Within r²SCAN+rVV10 with HSE06 band edges, W on Hf's site in 1T-HfS2 [P-3m1] is found to have a transition level ε(+/0) measured from the VBM of 0.82 eV, a transition level ε(+/0) measured down from the CBM of 1.04 eV, a transition level ε(0/-) measured from the VBM of 1.13 eV and a transition level ε(0/-) measured down from the CBM of 0.73 eV.